Calculated properties

r²SCAN+rVV10 gives Ag₂Cl₈FeNa₄ (space group I4/mmm) a net magnetic moment μ of 0.00 μB per atom.

DFT-r2SCAN predicts that Co₈CrMn₇S₁₆ (space group P4̄) has a net magnetic moment μ of 0.47 μB per atom.

DFT-r2SCAN gives La9Co2In3 (space group P-3m1) a net magnetic moment μ of 0.00 μB per atom.

r²SCAN+U predicts that Cl₅CsPuRb₂ (space group Immm) has a net magnetic moment μ of 0.67 μB per atom.